Calculated properties

Calculations on NbTiAs2 (P6_3mc) with the learned potential PET-MAD, at its own relaxed structure and not DFT's yield a volume after relaxation with a machine learning potential of 17.69 A^3/atom, a ML-potential energy of formation for structures optimised with the same potential of -0.819 eV atom⁻¹ and a MLIP energy above competing phases (MLIP-relaxed structures) of 118 meV per atom.